Calculated properties

## MgAgCu₂ [No. 139]
DFT (LDA) results
remark: doubtful: it includes the strain energy of another functional's geometry
formation enthalpy: 0.0 eV atom⁻¹